Calculated properties

- tetragonal Ti5MnSb2 (space group I4/mcm): r²SCAN cell volume V 565.8 Å³, number of atoms in the cell 32
- cubic Hf8N7 (space group Fm-3m): r²SCAN cell volume V (Z = 4) 739.8 Å³, volume per atom 12.33 Å³